Q: What does GGA-PBEsol give for BaMg3SnN4 in Cm?
A: The volume of the unit cell (Z = 2) is 261.9 Å³.

Q: What does MACE-MPA-0 (machine-learned potential) give for Sc₆Ru₅ in Immm?
A: The volume of the unit cell is 394.6 Å³ and the number of formula units Z is 2.

Task: estimate the r²SCAN result for ReAl₄ in Im3̄m.
Answer: volume of the unit cell (10 atoms) 194.2 Å³

Q: What does GGA-PBEsol give for MgCdHfO₄ in Imma?
A: The volume of the unit cell is 356.2 Å³, the number of atoms in the cell is 28 and the volume per atom is 12.72 Å³.

Q: What does PET-OMAD-S (machine-learned potential) give for chalcopyrite CuTlSe₂?
A: The volume of the unit cell (16 atoms) is 401.4 Å³ and the volume per atom is 25.09 Å³.

Task: estimate the r2SCAN+rVV10 result for RbLi₂As in Pmmn.
Answer: volume of the unit cell 196.8 Å³ and number of formula units Z 2

Task: estimate the r²SCAN result for Pb₃SeTe₂ in Immm.
Answer: volume of the unit cell (12 atoms) 396.7 Å³ and volume per atom 33.06 Å³

Q: What does r2SCAN+rVV10 give for Li₂SnF₆ in P3̄1m?
A: The volume of the unit cell (9 atoms) is 93.99 Å³.

Task: estimate the vdW-DF result for TlSb₂O₄Br in P4/mmm.
Answer: volume of the unit cell 147.0 Å³ and number of atoms in the cell 8

Task: estimate the MACE-MPA-0 (machine-learned potential) result for Ca8PdAu5Zn2 in Fmm2.
Answer: volume of the unit cell 1646 Å³ and number of atoms in the cell 64

Task: estimate the MACE-MPA-0 (machine-learned potential) result for PtRh in P-6m2.
Answer: volume of the unit cell 29.92 Å³ and number of atoms in the cell 2

Task: estimate the PET-OMAD-S (machine-learned potential) result for Ge₇Si₃ in R3m.
Answer: volume of the unit cell (hexagonal axes) 655.1 Å³ and number of formula units Z 3

Q: What does MACE-MPA-0 (machine-learned potential) give for Ca₃AgGa₂ in P4/mmm?
A: The volume of the unit cell is 150.7 Å³ and the number of formula units Z is 1.

Task: estimate the vdW-DF2 result for Sr₄AuCd₃ in Pmm2.
Answer: volume of the unit cell 279.8 Å³, number of formula units Z 1 and volume per atom 34.98 Å³

Q: What does vdW-DF3-opt1 give for LaPtBr in P3̄m1?
A: The volume of the unit cell (6 atoms) is 174.0 Å³.

Task: estimate the PET-OMAD-S (machine-learned potential) result for Ti₄GaSn in P6̄m2.
Answer: volume of the unit cell 100.4 Å³, number of atoms in the cell 6 and volume per atom 16.74 Å³